Calculated properties

crystal, method, remark, result
Nb₃Au–a-HfO₂ interface, r²SCAN, a learned potential made the glass, work function of the parted electrode 3.96 eV; unrelaxed work of separation 2.22 J/m²
"crystalline MoC–a-ZrO₂ interface, with 2 O/nm² at the interface", r²SCAN, a learned potential made the glass, work function of the parted electrode 5.111 eV; unrelaxed work of separation 2.878 J/m²
"largely disordered CaW–a-Al₂O₃ interface, with 2 O/nm² at the interface", r²SCAN, a learned potential made the glass, work function of the parted electrode 2.864 eV; unrelaxed work of separation 3.345 J/m²
"crystalline HfNbC₂–a-HfO₂ interface, with 4.5 O/nm² at the interface", r²SCAN, a learned potential made the glass, work function of the parted electrode 5.049 eV
"crystalline Zr–a-HfSiO₄ interface, with 2 O/nm² at the interface", r²SCAN, a learned potential made the glass, work function of the parted electrode 3.655 eV; unrelaxed work of separation 2.635 J/m²
CoRh–a-HfO₂ interface, r²SCAN, a learned potential made the glass, work function of the parted electrode 4.704 eV; unrelaxed work of separation 2.061 J/m²
AlBe–a-ZrO₂ interface, r²SCAN, a learned potential made the glass, work function of the parted electrode 4.12 eV; unrelaxed work of separation 2.60 J/m²
"crystalline Ti₃Au–a-ZrO₂ interface, with 4.5 O/nm² at the interface", r²SCAN, a learned potential made the glass, work function of the parted electrode 4.102 eV; unrelaxed work of separation 3.789 J/m²